First-principles data

| crystal | space group | system | functional | remark | result |
|---|---|---|---|---|---|
| MoTiN2 | P4/mmm | - | r²SCAN | - | interband ε2 (0.5 eV) 54; interband ε2 (0.75 eV) 81; interband ε2 (1 eV) 68; interband ε2 (1.25 eV) 46; interband ε2 (1.5 eV) 26; interband ε2 (2 eV) 13 |
| WZrMn2O8 (010) | Cmmm | 10.5 Å film | r²SCAN | not the ground state | surface electron affinity 5.67 eV |